Simulation summary

Cu2O3 (P21/m) / r2SCAN+rVV10 / unit cell volume (10 atoms) 99.70 Å³
TaAu (P4/mmm) / PBEsol+SOC / unit cell volume 33.82 Å³ / number of formula units Z 1
Cu2Sc3Mg (P4/mmm) / AM05 / unit cell volume (Z = 1) 112.9 Å³ / volume per atom 18.82 Å³
Ga2ZnPdLa (I-4m2) / HSE06 / unit cell volume 198.4 Å³ / number of formula units Z 2 / volume per atom 19.84 Å³
WTa2K2O9 (P3) / r2SCAN / unit cell volume (42 atoms) 564.9 Å³
Mn7Fe2 (P-62m) / PET-OMat-S (machine-learned potential) / unit cell volume (9 atoms) 97.11 Å³ / volume per atom 10.79 Å³
AuRb2I (Cmcm) / HSE06 / unit cell volume (16 atoms) 724.3 Å³
In2Tl3I5 (C2/m) / PBEsol / unit cell volume (20 atoms) 804.5 Å³
InNbRu2 (Fm-3m) / r2SCAN / unit cell volume (Z = 4) 254.9 Å³
ordered Hg0.8Zn0.2Te (I-4m2) / Stillinger-Weber (force field) / unit cell volume (20 atoms) 650.9 Å³ / volume per atom 32.55 Å³
C10H10O4S2 (P-1) / r2SCAN+rVV10 / unit cell volume (Z = 1) 249.6 Å³
Hf2N2S (I4/mmm) / PBEsol / unit cell volume 197.5 Å³ / number of atoms in the cell 10 / volume per atom 19.75 Å³